Simulation summary

formula; symmetry; functional; result
gallium telluride (Ga8Te); I4/mmm; r2SCAN; "volume of the conventional unit cell 358.2 Å³; number of formula units Z 2"
intermetallic V6NiRh; Pm-3; r2SCAN; volume of the conventional unit cell (Z = 1) 103.4 Å³
LaNiBN; P4/nmm; PET-OMat-S (machine-learned potential); "volume of the conventional unit cell 104.4 Å³; number of formula units Z 2; volume per atom 13.05 Å³"
aluminium arsenide; P63/mmc; LDA; "volume of the conventional unit cell 102.1 Å³; number of atoms in the cell 4; volume per atom 25.53 Å³"
LaIn6; P4/nbm; MACE-MPA-0 (machine-learned potential); volume of the conventional unit cell (14 atoms) 390.7 Å³
gold gallium telluride (AuGaTe2); I-42d; LDA; "volume of the conventional unit cell 466.9 Å³; number of atoms in the cell 16; volume per atom 29.18 Å³"
ZrS2; P21/m; PBEsol; volume of the conventional unit cell (Z = 2) 117.8 Å³
calcium cadmium indium oxide (Ca7CdIn16O32); P-43m; r2SCANh; "volume of the conventional unit cell 790.2 Å³; number of formula units Z 1"